Simulation summary

When In₂SeMoO₈ in Cmmm is calculated with HISS, the calculated energy band gap is 2.71 eV. We ran r2SCAN+rVV10 with HSE06 band edges on a S(Cd) center in ordered Mg₀.₂Cd₀.₈S in I4̄ and found that its zero-phonon line for hole capture in charge state -1 is 1.75 eV, its relaxation energy E_rel (hole capture, initial charge -1) is 0.86 eV, its average phonon energy ⟨ħω⟩ for hole trapping at a defect of charge -1 is 16 meV, its lower bound on the Huang–Rhys factor S for hole capture in charge state -1 is 52.5, its classical activation barrier to radiationless hole capture at a centre of charge -1 is 0.23 eV and its PL peak position for radiative hole capture by the -1 charge state is 0.89 eV. When BaB₄S₇ in Pmn2₁ is calculated with r2SCAN+rVV10, the ρ is 3.40 g/cm3, the E_compound − E_competing phases is -17 meV atom⁻¹ and the cohesive energy per atom is 4.98 eV atom⁻¹. When Sr₃Ni₆Sb₄P₂ in Immm is calculated with DFT (r2SCAN), the 3d orbital population per Ni atom (occupied states) is 9.0, the mean energy of the filled nickel 3d states measured from the Fermi level is -2.05 eV, the 5s orbital population per Sb atom (occupied states) is 1.7, the mean energy of the filled antimony 5s states measured from the Fermi level is -9.99 eV, the 5p orbital population per Sb atom (occupied states) is 3.9 and the mean energy of the filled antimony 5p states measured from the Fermi level is -3.49 eV. When Mn3Fe2W(PO4)6 in P1 is calculated with r2SCAN+U, the valence band effective density of states Nv at 300 K is 3.8e+20 cm⁻³, the energy separation to the next valence band of the same spin is 0.05 eV and the energy separation between the spin-up and spin-down valence-band maxima is 1.15 eV. We ran PBEsol+U on K₅MnZrNbO₅F₆ in P4̄2₁m and found that its εs is 28.9. We ran DFT (PBEsol) on CoPt₂NiSi₂ in R3m ((0001) biaxial strain, ε = +1.5%) and found that its lowest zone-center optical phonon frequency (negative if imaginary) is 106.1 1/cm. We ran DFT (r2SCAN) on AuSn in Pnma and found that its dω/dP of the highest-frequency phonon is 4.2 cm-1/GPa, its mode gamma of the highest-energy phonon is 2.30, its lowest mode Grüneisen parameter γi, excluding modes below 50 cm-1 is 1.2 and its elastic bulk modulus is 78 GPa. We ran r2SCAN+rVV10 on Na₂HgS₂ in Pbca and found that its shear modulus is 10 GPa and its Young's modulus of elasticity is 26 GPa. We ran DFT (PBEsol) on BaLuO2Cl in P4mm and found that its lowest zone-center optical phonon frequency (negative if imaginary) is 106.9 1/cm, its average high-frequency dielectric constant is 3.540, its isotropic average of the lattice thermal conductivity tensor at 300 K is 8.015 W/m-K, its phonon thermal conductivity perpendicular to the c-axis at 300 K is 10.51 W/m-K, its lattice contribution to the c-axis thermal conductivity at 300 K is 3.021 W/m-K and its isotopically pure lattice thermal conductivity κ_pure at 300 K, averaged over x, y and z is 8.040 W/m-K. We ran DFT (r2SCAN) on PdAuBi2 in P-3m1 and found that its average volume of palladium atoms by Bader partitioning is 19.5 Å^3, its average volume of gold atoms by Bader partitioning is 24.3 Å^3 and its average volume of bismuth atoms by Bader partitioning is 26.5 Å^3. We ran hybrid DFT (HSE06) on B substituting for Si at the NiSi(101)/Si(111) interface (1.95 × 10¹⁴ atoms per square centimeter) (remark: the Fermi level reaches a band edge; an idealized interface; the same calculation in r2SCAN failed its lab check) and found that its Schottky barrier height for electrons, φBn is 1.13 eV and its valence-band Schottky barrier is 0.03 eV. When PuHI in P4/nmm is calculated with hybrid DFT (HSE06), the calculated energy band gap is 0.51 eV. We ran hybrid DFT (HSE06) on US₂Br₂ in C2/m and found that its calculated smallest valence-to-conduction band separation at the same k-point is 2.74 eV. As measured, Sb2Te1.5Se1.5 (alloy) has an optical gap of 0.09 eV (optical properties). When ordered Sb₂Te₁.₅Se₁.₅ in Cm is calculated with G0W0@r2SCAN, the quasi-particle gap from single-shot GW is 0.05 eV. When the Si–amorphous SiₓZr₁₋ₓO₂ (x = 0.7) interface is calculated with dielectric-dependent PBE0 (remark: a learned potential made the glass; this method failed its lab check), the calculated gate dielectric bandgap is 8.192 eV. When the (100) surface of Nd2Ni2In in P4/mbm (ending in Nd over Ni) is calculated with DFT (r2SCAN), the E_vac − EF is 2.79 eV. We ran r2SCAN shifted to the HSE06 gap on Na₂Mg₂NiH₆ in Pnma and found that its calculated absorption edge offset above Eg is 0.32 eV, its threshold energy for direct absorption of 10 per micrometer is 3.07 eV, its direct optical absorption coefficient α at λ = 589 nm is 0.00 per μm and its ideal solar cell efficiency η (thickness L = 0.5 μm, direct absorption) is 6.2 %. When Ti₃MoIr in Cmcm is calculated with DFT (r2SCAN), the DOS at the Fermi level (SOC included) is 0.36 per eV per atom. When a Te(Zn) center in ordered Cd₀.₅Zn₀.₅Te in I4̄2d is calculated with hybrid DFT (HSE06) (remark: further charges may be stable), the (2+/1+) thermodynamic transition level above the valence band edge is 0.21 eV, the (2+/1+) thermodynamic transition level below the conduction band edge is 1.67 eV, the (1+/0) thermodynamic transition level above the valence band edge is 0.48 eV, the (1+/0) thermodynamic transition level below the conduction band edge is 1.40 eV, the (0/2-) thermodynamic transition level above the valence band edge is 1.48 eV and the (0/2-) thermodynamic transition level below the conduction band edge is 0.40 eV. When F4̄3m NiMnSb(100)/P4₁2₁2 TeO₂(101) is calculated with r2SCAN+rVV10 with HSE06 band edges (remark: this method failed a lab check: a barrier's change between two metals on one substrate), the n-SBH is 1.86 eV and the p-SBH is 2.27 eV. We ran r2SCAN+U on Co₃Mn(PO₄)₄ in Pm and found that its density of states effective mass for electrons is 3.5 mₑ, its electron effective density of states (Nc) at 300 K is 1.7e+20 cm⁻³, its spacing of the two lowest conduction bands in the spin channel of the CBM is 0.23 eV, its hole effective mass mh* is 1.7 mₑ, its hole density-of-states effective mass is 2.1 mₑ and its valence band effective density of states Nv at 300 K is 7.9e+19 cm⁻³. We ran DFT (PBEsol) on Nb₂Mn₃Be in R3̄m and found that its mean atomic volume is 12.3 Å^3/atom. When the (116) surface of MnNi2 in I41/amd is calculated with BEEF-vdW, on RPBE's structures, the energy of adsorption Ead of hydrogen at the BEEF-vdW level is -0.41 eV, the energy of adsorption Ead of nitrogen at the BEEF-vdW level is -0.46 eV and the hydrogen adsorption energy minus nitrogen adsorption energy with the BEEF-vdW functional is 0.04 eV.